Simulation summary

* C5H3N3 (P212121): r²SCAN+rVV10 minimum C–H interatomic distance 1.08 Å, minimum C–N interatomic distance 1.15 Å
* Ta5ScC6 (C2/m): r²SCAN minimum Ta–C interatomic distance 2.22 Å, minimum Sc–C interatomic distance 2.25 Å
* Ca3P4O13 (C2/c): r²SCAN minimum P–O interatomic distance 1.49 Å, minimum Ca–O interatomic distance 2.31 Å
* Ga3Nb2Ge (C2/m): r²SCAN smallest gallium–gallium separation d_min 2.47 Å, smallest germanium–germanium separation d_min 2.59 Å, minimum Nb–Ge interatomic distance 2.62 Å
* RhPt2MgO6 (Cmmm): r²SCAN minimum Rh–O interatomic distance 1.95 Å, minimum Pt–O interatomic distance 2.01 Å, minimum Mg–O interatomic distance 2.15 Å
* Be2AgKF6 (C2/c): r²SCAN minimum Be–F interatomic distance 1.51 Å, minimum Ag–F interatomic distance 2.41 Å, minimum K–F interatomic distance 2.65 Å
* CoFe2 (Cmmm): r²SCAN smallest iron–iron separation d_min 2.44 Å, minimum Fe–Co interatomic distance 2.45 Å
* InPdSc (P-62m): r²SCAN minimum Pd–In interatomic distance 2.71 Å, minimum Sc–Pd interatomic distance 2.91 Å